First-principles data

compound	symmetry	method	result
tetragonal Au2PdCoFe4	No. 139	PBEsol	cell volume V 211.2 Å³; number of formula units Z 2
tetragonal Pt2HoGe2	No. 139	PBE	cell volume V 188.3 Å³; number of atoms in the cell 10; volume per atom 18.83 Å³
monoclinic NpYCl6	No. 5	r2SCAN+rVV10	cell volume V (Z = 2) 499.0 Å³
NbPd	Pmma	r2SCAN+SOC	cell volume V 64.62 Å³; number of formula units Z 2
AlBiSe	P21/m	HSE06+D3(BJ)	cell volume V 164.9 Å³; number of formula units Z 2
HfFeP	Pnma	r2SCAN	cell volume V (Z = 4) 168.6 Å³; volume per atom 14.05 Å³
orthorhombic Ni3B	No. 62	r2SCAN	cell volume V 147.0 Å³; number of formula units Z 4
orthorhombic Al2InB2Sb4P	No. 44	r2SCAN	cell volume V (Z = 2) 475.8 Å³
tetragonal Pt2FeMn	No. 123	PBEsol	cell volume V 54.26 Å³; number of formula units Z 1
orthorhombic AlInO2	No. 33	r2SCAN	cell volume V (16 atoms) 231.2 Å³
tetragonal Sn2Rh	No. 140	MS-B86bl	cell volume V (Z = 4) 234.8 Å³; volume per atom 19.57 Å³
BiSbTi4O11	Cm	BEEF-vdW	cell volume V 430.8 Å³; number of atoms in the cell 34